Calculated properties

We ran HSE on CsLiZnS2 (I-4m2) and found that its unit cell volume (Z = 2) is 234.4 Å³ and its volume per atom is 23.44 Å³.
When Fr3AlCl6 (P42/m, no. 84) is calculated with r2SCAN+rVV10, the conventional cell volume is 630.6 Å³, the number of formula units Z is 2 and the volume per atom is 31.53 Å³.
When BaNi2P2 (I4/mmm, no. 139) is calculated with GGA-PBE, the cell volume V is 185.6 Å³, the number of atoms in the cell is 10 and the volume per atom is 18.56 Å³.
We ran r2SCAN+D3(BJ) on Sb2SeTe2 (P2/m, no. 10) and found that its unit cell volume is 309.3 Å³ and its number of formula units Z is 2.